First-principles data

Crystal  Space group  Case  Theory  E_vac − EF [eV]
Co4Ni3 intermetallic  No. 71  (001)-oriented surface, outermost layer Co, subsurface Co  r²SCAN  4.4
La16Ni8O33 (lanthanum nickel oxide)  No. 82  (101)-oriented surface, outermost layer O, subsurface 3 O, O and La  r²SCAN  4.1